r²SCAN predicts that As1 Mn1 Pd4 Pt1 (P4/mmm, no. 123) has a bulk modulus of 170 GPa. r²SCAN gives CoSb2O6 (P-31m) a bulk modulus of 146 GPa.